Calculated properties

Within DFT (r2SCAN), EuLuS2 (R-3m) is found to have a shortest Lu–S bond length of 2.71 Å and a shortest Eu–S bond length of 2.89 Å.